DFT results

compound  space group  case  method  result
CrMo2NbO6  R3, No. 146  lattice fixed to that of VMo2CrO6  PBEsol  D(E) averaged from about 0.2 eV below to about 0.2 eV above EF 0.377 states/eV per atom; spin polarization ratio near the Fermi energy -0.67 %
SnIrZrLi  F-43m, No. 216  -  r²SCAN  distance to the convex hull 0.0 meV per atom; cohesion energy 5.26 eV per atom; crystal density 10.09 g/cc; formation energy per atom including spin-orbit coupling -0.844 eV per atom